Simulation summary

Within HSE06, Na replacing Cd next to Cl replacing Te in zinc-blende cadmium(II) telluride (F-43m) (remark: shallow levels aren't counted) is found to have a charge state with the lowest formation energy at every EF in the gap of 0 e.
Zr replacing Ga next to In replacing Ga in β-gallium sesquioxide (C2/m) was studied in HSE06 (remark: shallow levels aren't counted), where its charge state with the lowest formation energy at every EF in the gap equals 1 e.